GGA-PBE predicts that Cu2Pt3Co3 (No. 160) has a cell volume V (hexagonal axes, Z = 3) of 319.6 Å³.

GGA-PBEsol gives PtAuWV (No. 47) a unit cell volume (Z = 1) of 59.52 Å³.